DFT (r2SCAN) run on Cu4 F5 O1 [Pmn2_1, no. 31] finished: total magnetic moment per atom = 0.30 μB/atom
DFT (r2SCAN) run on Ag15Cd4O20 [R3] finished: total magnetic moment per atom = 0.00 μB/atom
DFT (r2SCAN) run on Ga1 O3 Sc1 [P6_3/mmc, no. 194] finished: total magnetic moment per atom = 0.00 μB/atom
DFT (PBEsol) run on Ba1 Ir1 [R-3m, no. 166], at 8 GPa (remark: doubtful) finished: total magnetic moment per atom = 0.00 μB/atom
r²SCAN+U run on BiCu2O2(AsO4) [Pnma] finished: total magnetic moment per atom = 0.00 μB/atom
DFT (r2SCAN) run on Ge1 Mg2 P4 Si1 [I-4, no. 82] finished: total magnetic moment per atom = 0.00 μB/atom
r²SCAN+rVV10 run on V2MoSe6 [Cmcm] finished: total magnetic moment per atom = 0.00 μB/atom
DFT (r2SCAN) run on As1 Pd1 Ti1 [P-62m, no. 189] finished: total magnetic moment per atom = 0.00 μB/atom
DFT (r2SCAN) run on MgCr4S8 [R3m] finished: total magnetic moment per atom = 0.77 μB/atom
r²SCAN+rVV10 run on CdBeSiTe4 [I-4] finished: total magnetic moment per atom = 0.00 μB/atom
r²SCAN+U+rVV10 run on Br6 K2 Mn1 Tl1 [P-1, no. 2] finished: total magnetic moment per atom = 0.00 μB/atom
DD-r²SCANH run on Br4 Cs1 F2 Tl1 V1 [I-4m2, no. 119] finished: total magnetic moment per atom = 0.11 μB/atom